Simulation summary

Formula; Symmetry; Method; Result
intermetallic Cu5Pd3Sn3; Cm; r²SCAN+rVV10; "cell volume 326.7 Å³; number of atoms in the cell 22; volume per atom 14.85 Å³"
magnesium palladium telluride MgPdTe; F-43m; PET-MAD-S 1.6 (machine-learned potential); "cell volume 259.5 Å³; number of atoms in the cell 12"